## MgHfPd<sub>2</sub> (space group P4/mmm, no. 123)
PBEsol+DMFT results
linear specific heat coefficient γ: 5.428 mJ/(mol K²)